Calculations on LiAlTe2 (Pna21) with at 0 K, r2SCAN yield a largest linear electro-optic coefficient at constant strain of 1.93 pm/V, a maximum clamped electro-optic figure of merit n³r of 25.7 pm/V and a maximum clamped n³r/ε (ε along the applied field) of 3.28 pm/V. With r2SCAN+rVV10, we obtain for the (001) face of Y2CuO2I3 (P4/nmm) a VBM depth below vacuum of 4.92 eV. Calculations on Zr(BH4)4 (P-43m) with r2SCAN+rVV10 yield an E_f of -0.19 eV per atom. With DFT-r2SCAN, we obtain for Hg6Si3Te11 (P1) an E_f of -0.12 eV per atom.